Simulation summary

NiCu (#221)
functional: MEAM (force field)
conventional cell volume (2 atoms): 22.67 Å³

Ga2Al2PAs3 (#25)
functional: r²SCAN+D3(BJ)
volume of the unit cell: 176.1 Å³
number of atoms in the cell: 8
volume per atom: 22.01 Å³

Sc2TaNbGe2 (#115)
functional: PBEsol
volume of the conventional unit cell: 110.9 Å³
number of formula units Z: 1

KNbO3 (#99)
functional: HSE06
conventional cell volume: 64.88 Å³
number of atoms in the cell: 5
volume per atom: 12.98 Å³

PbCdTe2 (#160)
functional: r²SCAN+D3(BJ)
conventional cell volume (hexagonal axes, Z = 3): 459.1 Å³
volume per atom: 38.26 Å³

zinc-blende SnC (#216)
functional: PBE
cell volume: 132.5 Å³
number of formula units Z: 4

MgSn5Te6 (C2/m)
functional: r2SCAN
unit cell volume: 755.2 Å³
number of formula units Z: 2

InGa2P4H3 (#36)
functional: HSE06
unit cell volume: 738.8 Å³
number of formula units Z: 4